DFT results

crystal  symmetry  method  result
CrLiO3  #161  r²SCAN  unit cell volume (hexagonal axes, 30 atoms) 274.2 Å³; volume per atom 9.140 Å³
Sn3Ge5Te8  #8  GGA-PBEsol  unit cell volume (32 atoms) 888.5 Å³
ZnHg2Cs2Te4  #72  r2SCAN+rVV10  unit cell volume 1317 Å³; number of formula units Z 4
InSmBa2Se5  #36  revPBE+D3  unit cell volume (Z = 4) 1055 Å³
HgCu2SiS4  #7  HSE  unit cell volume (Z = 2) 313.8 Å³
Sn5Te6  #166  r2SCAN+rVV10  unit cell volume (hexagonal axes) 1050 Å³; number of atoms in the cell 33
In3AsP2  #9  r²SCAN  unit cell volume (24 atoms) 639.1 Å³
SnBr4  #121  PBEsol+D3  unit cell volume (10 atoms) 323.4 Å³